* O8 Ti1 V3 (space group Cc, no. 9): r²SCAN+U and HSE06 static relative permittivity 18.4
* rhombohedral alite (tricalcium silicate): r²SCAN conduction-band density-of-states effective mass 0.49 m_0, conduction-band effective DOS at 300 K 8.6e+18 cm^-3, energy distance from the lowest conduction band to the next 1.26 eV, hole eff. mass 4.3 m_0, hole DOS effective mass 6.4 m_0, effective density of states in the valence band at 300 K 4.1e+20 cm^-3
* Ba5 Se1 Te4 (space group Immm, no. 71): r²SCAN+rVV10 hole effective mass along [010] 0.59 m_0, m*_h,a 0.72 m_0, m_h* along c 0.88 m_0
* Ba4OSe2S (space group Imma): r²SCAN+rVV10 C11 68.0 GPa, C12 38.4 GPa, C13 25.6 GPa, C22 77.7 GPa, C23 19.3 GPa, C33 105 GPa